| Crystal | Space group | Method | Result |
|---|---|---|---|
| Sc₃GaS | Pnma | r2SCAN meta-GGA | states at the Fermi level per eV per atom of its element (Sc 3d) 0.69; states at the Fermi level per eV per atom of its element (Ga 4s) 0.007; states at the Fermi level per eV per atom of its element (Ga 4p) 0.18; states at the Fermi level per eV per atom of its element (S 3p) 0.026 |
| ZrPdPt₄ | Cmcm | r2SCAN meta-GGA | states at the Fermi level per eV per atom of its element (Zr 4d) 0.28; states at the Fermi level per eV per atom of its element (Pd 4d) 0.49; states at the Fermi level per eV per atom of its element (Pt 5d) 0.53 |
| Sr2CuZn7 | P-4m2 | r2SCAN meta-GGA | states at the Fermi level per eV per atom of its element (Sr 4d) 0.91; states at the Fermi level per eV per atom of its element (Cu 3d) 0.078; states at the Fermi level per eV per atom of its element (Zn 3d) 0.007 |
| Y₃Co₄ | Immm | r2SCAN meta-GGA | states at the Fermi level per eV per atom of its element (Y 4d) 0.20; states at the Fermi level per eV per atom of its element (Co 3d) 0.19 |
| Ti₆VMn₂ | C2/m | r2SCAN meta-GGA | states at the Fermi level per eV per atom of its element (Ti 3d) 1.01; states at the Fermi level per eV per atom of its element (V 3d) 0.47; states at the Fermi level per eV per atom of its element (Mn 3d) 0.58 |
| Zr2Ti3Rh | R-3m | r2SCAN meta-GGA | states at the Fermi level per eV per atom of its element (Zr 4d) 0.79; states at the Fermi level per eV per atom of its element (Ti 3d) 1.34; states at the Fermi level per eV per atom of its element (Rh 4d) 0.16 |
| CaGe₂ | P3̄m1 | r2SCAN meta-GGA | states at the Fermi level per eV per atom of its element (Ca 3d) 0.19; states at the Fermi level per eV per atom of its element (Ge 4s) 0.017; states at the Fermi level per eV per atom of its element (Ge 4p) 0.057 |
| BaCa2YAu4 | R-3m | r2SCAN meta-GGA | states at the Fermi level per eV per atom of its element (Ba 5d) 1.00; states at the Fermi level per eV per atom of its element (Ca 3d) 0.43; states at the Fermi level per eV per atom of its element (Y 4d) 1.02; states at the Fermi level per eV per atom of its element (Au 5d) 0.053 |
| Y3Pt4Ge13 | Cc | r2SCAN meta-GGA | states at the Fermi level per eV per atom of its element (Y 4d) 0.30; states at the Fermi level per eV per atom of its element (Pt 5d) 0.18; states at the Fermi level per eV per atom of its element (Ge 4s) 0.059; states at the Fermi level per eV per atom of its element (Ge 4p) 0.17 |
| NiPdNbTe3 | P21/m | r2SCAN+rVV10 | states at the Fermi level per eV per atom of its element (Ni 3d) 0.79; states at the Fermi level per eV per atom of its element (Pd 4d) 0.20; states at the Fermi level per eV per atom of its element (Nb 4d) 0.54; states at the Fermi level per eV per atom of its element (Te 5s) 0.008; states at the Fermi level per eV per atom of its element (Te 5p) 0.33 |
| ScMn₃Pt₄ | Pmma | r2SCAN meta-GGA | states at the Fermi level per eV per atom of its element (Sc 3d) 0.50; states at the Fermi level per eV per atom of its element (Mn 3d) 0.23; states at the Fermi level per eV per atom of its element (Pt 5d) 0.17 |
| Zr₆BP₂ | P6̄2m | r2SCAN meta-GGA | states at the Fermi level per eV per atom of its element (Zr 4d) 0.29; states at the Fermi level per eV per atom of its element (B 2p) 0.037; states at the Fermi level per eV per atom of its element (P 3p) 0.030 |
| CaZn₇Al₅ | Imm2 | r2SCAN meta-GGA | states at the Fermi level per eV per atom of its element (Ca 3d) 0.26; states at the Fermi level per eV per atom of its element (Zn 3d) 0.011; states at the Fermi level per eV per atom of its element (Al 3p) 0.23 |
| Sn4As2P | I-42m | r2SCAN+rVV10 | states at the Fermi level per eV per atom of its element (Sn 5s) 0.18; states at the Fermi level per eV per atom of its element (Sn 5p) 0.32; states at the Fermi level per eV per atom of its element (As 4s) 0.031; states at the Fermi level per eV per atom of its element (As 4p) 0.62; states at the Fermi level per eV per atom of its element (P 3p) 0.27 |
| BaLa₂CrN₄ | Cmcm | r2SCAN meta-GGA | states at the Fermi level per eV per atom of its element (Ba 5d) 0.072; states at the Fermi level per eV per atom of its element (La 5d) 0.13; states at the Fermi level per eV per atom of its element (La 4f) 0.021; states at the Fermi level per eV per atom of its element (Cr 3d) 0.59; states at the Fermi level per eV per atom of its element (N 2p) 0.083 |
| NiIr₂Zn | C2/m | r2SCAN meta-GGA | states at the Fermi level per eV per atom of its element (Ni 3d) 0.89; states at the Fermi level per eV per atom of its element (Ir 5d) 0.91; states at the Fermi level per eV per atom of its element (Zn 3d) 0.019 |
| Ba2Pd2Bi | C2/c | r2SCAN+rVV10 | states at the Fermi level per eV per atom of its element (Ba 5d) 0.44; states at the Fermi level per eV per atom of its element (Pd 4d) 0.33; states at the Fermi level per eV per atom of its element (Bi 6s) 0.024; states at the Fermi level per eV per atom of its element (Bi 6p) 0.89 |
| Ta₂Ni₃Ir₃ | Pmmm | r2SCAN meta-GGA | states at the Fermi level per eV per atom of its element (Ta 5d) 0.14; states at the Fermi level per eV per atom of its element (Ni 3d) 0.45; states at the Fermi level per eV per atom of its element (Ir 5d) 0.46 |
| Ba₂PdSn₂ | C2/m | r2SCAN meta-GGA | states at the Fermi level per eV per atom of its element (Ba 5d) 0.30; states at the Fermi level per eV per atom of its element (Pd 4d) 0.19; states at the Fermi level per eV per atom of its element (Sn 5s) 0.008; states at the Fermi level per eV per atom of its element (Sn 5p) 0.42 |
| SrNi₃Zn₂ | P6/mmm | r2SCAN meta-GGA | states at the Fermi level per eV per atom of its element (Sr 4d) 0.33; states at the Fermi level per eV per atom of its element (Ni 3d) 0.54; states at the Fermi level per eV per atom of its element (Zn 3d) 0.011 |
| Hf3Zr7Ga3Sb3 | P-62m | r2SCAN meta-GGA | states at the Fermi level per eV per atom of its element (Hf 5d) 0.63; states at the Fermi level per eV per atom of its element (Zr 4d) 0.67; states at the Fermi level per eV per atom of its element (Ga 4s) 0.006; states at the Fermi level per eV per atom of its element (Ga 4p) 0.10; states at the Fermi level per eV per atom of its element (Sb 5s) 0.005; states at the Fermi level per eV per atom of its element (Sb 5p) 0.064 |
| CaLaPt2Ga2 | P-3m1 | r2SCAN meta-GGA | states at the Fermi level per eV per atom of its element (Ca 3d) 0.35; states at the Fermi level per eV per atom of its element (La 5d) 0.69; states at the Fermi level per eV per atom of its element (La 4f) 0.12; states at the Fermi level per eV per atom of its element (Pt 5d) 0.25; states at the Fermi level per eV per atom of its element (Ga 4s) 0.042; states at the Fermi level per eV per atom of its element (Ga 4p) 0.79 |
| Cs₄LiCa₃Br₁₂ | Im3̄m | r2SCAN+rVV10 | states at the Fermi level per eV per atom of its element (Ca 3d) 0.022; states at the Fermi level per eV per atom of its element (Br 4p) 1.08 |
| rock salt LaTe | Fm3̄m | r2SCAN+rVV10 | states at the Fermi level per eV per atom of its element (La 5d) 0.97; states at the Fermi level per eV per atom of its element (La 4f) 0.25; states at the Fermi level per eV per atom of its element (Te 5s) 0.005; states at the Fermi level per eV per atom of its element (Te 5p) 0.074 |